Computed values

Ba2Ag2Ga3 (C2/m) | r²SCAN | absorption of a small sphere in water (400 to 700 nm): 20 μm²/μm³ | absorption of a small sphere in water (700 to 1350 nm): 5.7 μm²/μm³
monoclinic GaTe (C2/m) | LMBJ | theoretical widest gap near the Fermi level: 1.530 eV | theoretical gap between filled and empty levels: 1.530 eV [observed: band gap 1.7 eV (monoclinic)]
Ag2HgSF2 (Cmcm) | r²SCAN+SOC | valence spin splitting: 0.00 meV | valence spin splitting coefficient α: 0.00 eV Å | conduction spin splitting: 0.00 meV | conduction spin splitting coefficient α: 0.00 eV Å
Ba3Mg2Cu2P4 (P-3m1), 600 K | r²SCAN | median free path (heat carriers): 7.0 nm | median speed (heat carriers): 2.4 km/s | median lifetime (heat carriers): 3.4 ps
ilmenite-type NaMnCl3 | HSE | sizes of the largest moments within atomic spheres (Mn): 4.51 μB
Na2BiCuF8 (P-1) | r²SCAN | energy above hull: 86 meV/atom | cohesive energy: 3.66 eV/atom | density: 4.61 g/cm³ | formation energy with spin-orbit coupling: -2.330 eV/atom
WAlCN (P6_3mc), (10-13) facet | r²SCAN (remark: may be polar) | surface energy: 3.06 J/m²
kesterite Cu2CdGeS4 | r²SCAN | lowest optical phonon at the zone centre (negative if imaginary): 67.39 cm⁻¹
BaCd2Sb2 (P-3m1) | r²SCAN+rVV10 | nearest neighbours (Cd–Sb): 2.89 Å | nearest neighbours (Ba–Sb): 3.49 Å
BaTa2O6 (C2/m), 300 K | r²SCAN | median free path (heat carriers): 21 nm | median speed (heat carriers): 2.4 km/s | median lifetime (heat carriers): 9.9 ps
AgAsBr4 (C2/c) | r²SCAN+rVV10 | electrons per atom (filled shells, Ag 4d): 9.9 | band centre from the valence band top (filled shells, Ag 4d): -2.44 eV | electrons per atom (filled shells, As 4s): 1.9 | band centre from the valence band top (filled shells, As 4s): -10.11 eV | electrons per atom (filled shells, As 4p): 2.4 | electrons per atom (filled shells, Br 4p): 5.3
SbF5 (C2/c) | r²SCAN+rVV10 | electrons per atom (filled shells, Sb 5s): 0.6 | band centre from the valence band top (filled shells, Sb 5s): -7.15 eV | electrons per atom (filled shells, Sb 5p): 0.8 | band centre from the valence band top (filled shells, Sb 5p): -3.79 eV | electrons per atom (filled shells, F 2p): 5.5 | band centre from the valence band top (filled shells, F 2p): -1.73 eV
Zr4CN (Cmmm), +2% biaxial strain in the (010) plane | r²SCAN | lowest optical phonon at the zone centre (negative if imaginary): 72.43 cm⁻¹
Ta4NbWP6 (Imm2), V_P⁰ center (next to 1 Nb and 5 Ta), simulation box of 36 atoms | r²SCAN | mean outward shift of the defect site's first shell of neighbours: 0.005 Å | largest shift of a host atom: 0.051 Å
Y3Se2 (P-3m1) | r²SCAN+rVV10 | width of hyperbolic range: 0.00 eV | mean interband ε2 from 800 to 2500 nm: 28
YCuP2 (I-4m2) | GGA-PBEsol | lowest optical phonon at the zone centre (negative if imaginary): 52.20 cm⁻¹